First-principles data

Compound; Symmetry; System; Method; Result
GeSi₂ (112̄0); P3m1; 3.9 Å film with H-terminated surfaces; DFT-PBEsol; theoretical minimum direct band gap 2.055 eV
Pa₃Mn₂; P1̄; -; DFT-r2SCAN; average volume per atom 19.9 Å3/atom